Computed values

With PBE0, we obtain for the $\mathrm{Ca_{In}}$ defect in bixbyite In$_{2}$O$_{3}$ (Ia$\bar{3}$) (remark: the host may rearrange around Ca_In(+1)) a (0/+) charge transition level above the VBM of 0.72 eV.